Computed values

- Pb3Sn3Se2Te4 (No. 12): DFT (PBEsol) (remark: doubtful: differences from other cells or methods may come from unequal k-meshes, smearings or other settings; without LO-TO splitting) highest phonon wavenumber at q = 0 (without LO–TO splitting) 121 cm⁻¹
- SrAgTeF (No. 129): r2SCAN + spin-orbit coupling ratio of electrical conductivity to relaxation time at 900 K without doping 0.00017 ×10¹⁸ per Ω m s
- fcc Ag(100)/tetragonal GeO2(100) junction: r2SCAN+rVV10 smallest cross-interface atomic separation 2.35 Å, interfacial dipole energy -1.17 eV
- Zn2Sn3O8 (No. 186): r2SCAN meta-GGA splitting of the top two valence bands 0.00 eV